First-principles data

HSE gives a N_Al center in Al11O15N (P1, triclinic) (on the 1a site, fractional coordinates 0.52, 0.24, 0.86) (remark: further charges may be stable) a transition level ε(-1/-2) measured from the VBM of 3.34 eV, a transition level ε(-1/-2) measured down from the CBM of 2.62 eV, a transition level ε(-2/-3) measured from the VBM of 4.36 eV, a transition level ε(-2/-3) measured down from the CBM of 1.59 eV, a transition level ε(-3/-4) measured from the VBM of 5.45 eV and a transition level ε(-3/-4) measured down from the CBM of 0.50 eV.
PBEsol+D4 predicts that Zn5Be2S7 (R3m, rhombohedral) (+1% (0001) biaxial strain) has a calculated min. direct gap of 2.578 eV.